Calculated properties

Task: estimate the r2SCAN meta-GGA result for Pd₆Zn₅Si in Immm.
Answer: electric field gradient V_zz at Si -0.84 ×10²¹ V/m² and η_Q(Si) 0.36

Task: estimate the r2SCAN meta-GGA result for LuF₃ in P3̄m1.
Answer: electric field gradient V_zz at Lu -13.8 ×10²¹ V/m², η_Q(Lu) 0.00, magnitude of e²qQ/h at the Lu site 1169 MHz and highest ν_NQR(Lu) 250 MHz

Task: estimate the r2SCAN+rVV10 result for Li₃Cr₂UTe₆ in C2/m.
Answer: electric field gradient V_zz at Cr -0.47 ×10²¹ V/m², η_Q(Cr) 0.05, magnitude of e²qQ/h at the Cr site 1.69 MHz and highest ν_NQR(Cr) 0.844 MHz

Task: estimate the r2SCAN+rVV10 result for C₈H₈Cl₂CoN₂S₂ in C2/c.
Answer: electric field gradient V_zz at N -5.31 ×10²¹ V/m², η_Q(N) 0.40, magnitude of e²qQ/h at the N site 2.62 MHz, highest ν_NQR(N) 2.23 MHz, electric field gradient V_zz at Co -5.41 ×10²¹ V/m² and η_Q(Co) 0.93

Q: What does r2SCAN meta-GGA give for Ti₂PdZn₃ in Fmmm?
A: The electric field gradient V_zz at Pd is 8.23 ×10²¹ V/m², the η_Q(Pd) is 0.06, the magnitude of e²qQ/h at the Pd site is 131 MHz and the highest ν_NQR(Pd) is 39.4 MHz.

Task: estimate the r2SCAN meta-GGA result for Rb₂Li₂SnO₄ in C2/m.
Answer: electric field gradient V_zz at Rb -6.95 ×10²¹ V/m², η_Q(Rb) 0.02, magnitude of e²qQ/h at the Rb site 22.4 MHz, highest ν_NQR(Rb) 11.2 MHz, electric field gradient V_zz at Li -0.16 ×10²¹ V/m² and η_Q(Li) 0.44

Task: estimate the r2SCAN meta-GGA result for La₂PdSi₃ in Fmmm.
Answer: electric field gradient V_zz at Pd 12.7 ×10²¹ V/m², η_Q(Pd) 0.03, magnitude of e²qQ/h at the Pd site 202 MHz and highest ν_NQR(Pd) 60.7 MHz

Task: estimate the r2SCAN meta-GGA result for Zr₄ZnC₂S in P6̄m2.
Answer: electric field gradient V_zz at Zn -11.2 ×10²¹ V/m², η_Q(Zn) 0.00, magnitude of e²qQ/h at the Zn site 33.0 MHz, highest ν_NQR(Zn) 9.91 MHz, electric field gradient V_zz at C 0.26 ×10²¹ V/m² and η_Q(C) 0.00

Task: estimate the r2SCAN+rVV10 result for stannite Cu₂MnGeTe₄.
Answer: electric field gradient V_zz at Cu -0.58 ×10²¹ V/m², η_Q(Cu) 0.02, magnitude of e²qQ/h at the Cu site 3.08 MHz, highest ν_NQR(Cu) 1.54 MHz, electric field gradient V_zz at Mn 1.33 ×10²¹ V/m² and η_Q(Mn) 0.01

Task: estimate the r2SCAN meta-GGA result for Sc2AlN in P63/mmc.
Answer: electric field gradient V_zz at Sc 0.65 ×10²¹ V/m², η_Q(Sc) 0.00, magnitude of e²qQ/h at the Sc site 3.47 MHz, highest ν_NQR(Sc) 0.743 MHz, electric field gradient V_zz at Al -5.48 ×10²¹ V/m² and η_Q(Al) 0.00

Task: estimate the r2SCAN+rVV10 result for C₁₂H₇F₄I₂NO in P1̄.
Answer: electric field gradient V_zz at O 26.0 ×10²¹ V/m², η_Q(O) 0.38, magnitude of e²qQ/h at the O site 16.1 MHz, highest ν_NQR(O) 4.70 MHz, electric field gradient V_zz at N 3.93 ×10²¹ V/m² and η_Q(N) 0.16

Task: estimate the r2SCAN meta-GGA result for Na₂GaAlO₄ in I4̄.
Answer: electric field gradient V_zz at Ga 2.16 ×10²¹ V/m², η_Q(Ga) 0.00, magnitude of e²qQ/h at the Ga site 8.94 MHz, highest ν_NQR(Ga) 4.47 MHz, electric field gradient V_zz at Al 0.84 ×10²¹ V/m² and η_Q(Al) 0.00

Q: What does r2SCAN+rVV10 give for La₈Sb₃AsTe₄ in R3̄m?
A: The electric field gradient V_zz at Sb is 1.47 ×10²¹ V/m², the η_Q(Sb) is 0.13, the magnitude of e²qQ/h at the Sb site is 19.2 MHz, the highest ν_NQR(Sb) is 5.75 MHz, the electric field gradient V_zz at As is 1.01 ×10²¹ V/m² and the η_Q(As) is 0.00.

Task: estimate the r2SCAN meta-GGA result for Mg₂Rh₅B₂Sb in P4/mbm.
Answer: electric field gradient V_zz at Mg 0.69 ×10²¹ V/m², η_Q(Mg) 0.03, magnitude of e²qQ/h at the Mg site 3.34 MHz, highest ν_NQR(Mg) 1.00 MHz, electric field gradient V_zz at B -0.40 ×10²¹ V/m² and η_Q(B) 0.83

Task: estimate the r2SCAN meta-GGA result for La₃Ir₂PtZn₃ in P6̄2m.
Answer: electric field gradient V_zz at La 4.63 ×10²¹ V/m², magnitude of e²qQ/h at the La site 23.0 MHz, highest ν_NQR(La) 4.84 MHz, electric field gradient V_zz at Zn 2.53 ×10²¹ V/m² and η_Q(Zn) 0.20

Q: What does r2SCAN meta-GGA give for YSc₂HfS₆ in R3?
A: The electric field gradient V_zz at Y is 0.58 ×10²¹ V/m², the η_Q(Y) is 0.00, the electric field gradient V_zz at Hf is -5.13 ×10²¹ V/m², the η_Q(Hf) is 0.00, the magnitude of e²qQ/h at the Hf site is 418 MHz and the highest ν_NQR(Hf) is 89.6 MHz.

Task: estimate the r2SCAN+rVV10 result for C₂₀H₁₆N₂O in P1̄.
Answer: electric field gradient V_zz at O 17.1 ×10²¹ V/m², η_Q(O) 0.75, magnitude of e²qQ/h at the O site 10.6 MHz and highest ν_NQR(O) 2.93 MHz

Q: What does r2SCAN meta-GGA give for CoNi₂Pt₈ in C2/m?
A: The electric field gradient V_zz at Co is -2.53 ×10²¹ V/m², the η_Q(Co) is 0.57, the magnitude of e²qQ/h at the Co site is 25.7 MHz, the highest ν_NQR(Co) is 5.31 MHz and the electric field gradient V_zz at Ni is 4.56 ×10²¹ V/m².

Task: estimate the r2SCAN meta-GGA result for Cs₂TlGa₃F₁₂ in R3̄m.
Answer: electric field gradient V_zz at Ga -9.44 ×10²¹ V/m², η_Q(Ga) 0.03, magnitude of e²qQ/h at the Ga site 39.0 MHz and highest ν_NQR(Ga) 19.5 MHz

Q: What does r2SCAN meta-GGA give for RbCe₂(PO₄)₃ in R3̄c?
A: The electric field gradient V_zz at Rb is -5.81 ×10²¹ V/m², the η_Q(Rb) is 0.00, the magnitude of e²qQ/h at the Rb site is 18.7 MHz, the highest ν_NQR(Rb) is 9.37 MHz, the electric field gradient V_zz at Ce is -6.13 ×10²¹ V/m² and the η_Q(Ce) is 0.00.

Q: What does r2SCAN+rVV10 give for RbPbPaS₄ in Imma?
A: The electric field gradient V_zz at Rb is -2.50 ×10²¹ V/m², the η_Q(Rb) is 0.73, the magnitude of e²qQ/h at the Rb site is 8.06 MHz, the highest ν_NQR(Rb) is 4.37 MHz, the electric field gradient V_zz at Pb is 13.1 ×10²¹ V/m² and the η_Q(Pb) is 0.38.

Q: What does r2SCAN+rVV10 give for KC₄O₃SF₉ in P1̄?
A: The electric field gradient V_zz at K is 2.17 ×10²¹ V/m², the η_Q(K) is 0.33, the magnitude of e²qQ/h at the K site is 3.17 MHz, the highest ν_NQR(K) is 1.61 MHz, the electric field gradient V_zz at S is 2.60 ×10²¹ V/m² and the η_Q(S) is 0.13.

Q: What does r2SCAN+rVV10 give for KTl₂AsCl₆ in R3̄?
A: The electric field gradient V_zz at As is -0.197 ×10²¹ V/m², the η_Q(As) is 0.00, the magnitude of e²qQ/h at the As site is 1.48 MHz, the highest ν_NQR(As) is 0.740 MHz, the electric field gradient V_zz at Cl is 12.0 ×10²¹ V/m² and the η_Q(Cl) is 0.15.

Task: estimate the r2SCAN meta-GGA result for Sr2Pd15Bi2 in R-3m.
Answer: electric field gradient V_zz at Sr 5.25 ×10²¹ V/m², η_Q(Sr) 0.00, magnitude of e²qQ/h at the Sr site 38.7 MHz, highest ν_NQR(Sr) 6.45 MHz, electric field gradient V_zz at Bi -4.88 ×10²¹ V/m² and η_Q(Bi) 0.00

Task: estimate the r2SCAN+rVV10 result for InTiTe₂ in R3m.
Answer: electric field gradient V_zz at In -1.43 ×10²¹ V/m², η_Q(In) 0.00, magnitude of e²qQ/h at the In site 26.7 MHz, highest ν_NQR(In) 4.44 MHz, electric field gradient V_zz at Ti -1.92 ×10²¹ V/m² and η_Q(Ti) 0.00

Task: estimate the r2SCAN meta-GGA result for Ca₂ZnGa₂ in C2/m.
Answer: electric field gradient V_zz at Zn 4.02 ×10²¹ V/m², η_Q(Zn) 0.09, magnitude of e²qQ/h at the Zn site 11.9 MHz and highest ν_NQR(Zn) 3.55 MHz

Task: estimate the r2SCAN meta-GGA result for NbIrP in Pnma.
Answer: electric field gradient V_zz at Nb -7.65 ×10²¹ V/m², η_Q(Nb) 0.31, magnitude of e²qQ/h at the Nb site 59.2 MHz, highest ν_NQR(Nb) 9.78 MHz, electric field gradient V_zz at P -2.45 ×10²¹ V/m² and η_Q(P) 0.32

Task: estimate the r2SCAN meta-GGA result for Sm₃CuSiS₇ in P6₃.
Answer: electric field gradient V_zz at Cu 8.65 ×10²¹ V/m², η_Q(Cu) 0.00, magnitude of e²qQ/h at the Cu site 46.0 MHz, highest ν_NQR(Cu) 23.0 MHz, electric field gradient V_zz at Si -0.94 ×10²¹ V/m² and η_Q(Si) 0.00

Q: What does r2SCAN+rVV10 give for C₂H₃O₇PU in P2₁/c?
A: The electric field gradient V_zz at U is 92.1 ×10²¹ V/m², the η_Q(U) is 0.10, the electric field gradient V_zz at P is 3.15 ×10²¹ V/m² and the η_Q(P) is 0.63.

Q: What does r2SCAN meta-GGA give for BaSrLaBiO₆ in P222?
A: The electric field gradient V_zz at La is 0.99 ×10²¹ V/m², the η_Q(La) is 0.59, the magnitude of e²qQ/h at the La site is 4.93 MHz, the highest ν_NQR(La) is 1.02 MHz, the electric field gradient V_zz at Bi is 1.02 ×10²¹ V/m² and the η_Q(Bi) is 0.60.

Task: estimate the r2SCAN+rVV10 result for CaZrSb in I4/mmm.
Answer: electric field gradient V_zz at Ca -1.42 ×10²¹ V/m², η_Q(Ca) 0.00, magnitude of e²qQ/h at the Ca site 1.40 MHz, highest ν_NQR(Ca) 0.301 MHz, electric field gradient V_zz at Zr 3.44 ×10²¹ V/m² and η_Q(Zr) 0.75

Q: What does r2SCAN+U give for Sr₃MnNb₂O₉ in P3̄m1?
A: The electric field gradient V_zz at Mn is -1.02 ×10²¹ V/m², the η_Q(Mn) is 0.03, the magnitude of e²qQ/h at the Mn site is 8.16 MHz, the highest ν_NQR(Mn) is 2.45 MHz, the electric field gradient V_zz at Nb is 1.33 ×10²¹ V/m² and the η_Q(Nb) is 0.01.